First-principles data

Q: What does r2SCAN meta-GGA give for Rb2SnF6 [P-3m1]?
A: The mean net atomic charge of Rb from Bader analysis is 0.92 e, the mean net atomic charge of Sn from Bader analysis is 2.81 e and the mean net atomic charge of F from Bader analysis is -0.78 e.

Q: What does DFT (PBEsol) give for AgCuMgSiSe4 [I-4]?
A: The lowest optical phonon frequency at Γ (imaginary shown as negative) is 40.75 cm⁻¹.

Q: What does r²SCAN+U+rVV10 give for HgCoCl4 [P-42c]?
A: The effective mass of electrons is 0.42 m0.

Q: What does AM05 give for OsSi2 [Fm-3m] (on the lattice of FeSi2)?
A: The lowest optical phonon frequency at Γ (imaginary shown as negative) is 390.1 cm⁻¹.

Task: estimate the HSE06 hybrid DFT result for HP-clinoenstatite magnesium metasilicate.
Answer: length of lattice vector a 9.427 Å, b-axis lattice constant 8.853 Å, unit-cell edge length c 5.010 Å, density ρ 3.274 g/cm^3, mean nearest-neighbor separation 1.696 Å and β angle of the conventional unit cell 103.1 degrees
Experiment gives MgSiO3 (enstatite (orthorhombic), Pbca) a density of 3.18 g/cm³ (synthetic).

Q: What does r2SCAN meta-GGA give for Zr3Ta [Pmmn]?
A: The ωp is 3.92 eV, the RMS Fermi velocity is 3.81 ×10⁵ m/s, the resistivity–mean free path product (ρλ) is 13.3 ×10⁻¹⁶ Ω m², the lowest plasma frequency ωp is 3.85 eV, the maximum Drude plasma frequency is 3.97 eV and the ρλ along the most favorable axis is 12.6 ×10⁻¹⁶ Ω m².

Task: estimate the r2SCAN meta-GGA result for Sr2Cu2SSeF2 [P4mm].
Answer: effective mass of electrons 0.32 m0

Q: What does PET-MAD-S 1.6 (machine-learned potential) give for Cd2ZnSeTe2 [I-4m2]?
A: The atomic volume is 31 Å³/atom.

Q: What does WC give for Li6AsBi [P-6m2]?
A: The elastic constant C33 is 76.70 GPa, the elastic constant C44 is 15.88 GPa, the Poisson's ratio νH in the Hill approximation is 0.183, the polycrystalline longitudinal elastic wave velocity vl is 4.062 km s⁻¹, the S-wave velocity of the polycrystalline material is 2.531 km s⁻¹ and the Debye temperature from elastic constants is 312.7 K.

Q: What does PET-OMat-S (machine-learned potential) give for BaMg2Cu2 [I4/mmm] (-0.75% uniaxial strain along [001])?
A: The lowest optical phonon frequency at Γ (imaginary shown as negative) is 90.79 cm⁻¹.

Task: estimate the r²SCAN with HSE06 band edges result for crystalline HfC deposited on a-HfO2, interfacial oxygen 7 nm⁻² (remark: a learned potential made the glass; doubtful).
Answer: hole injection barrier 4.279 eV

Q: What does PBE0 give for Al on Si's site next to Al on Si's site in α-quartz SiO2 [P3221]?
A: The E(2−/−) - E_VBM is 3.78 eV.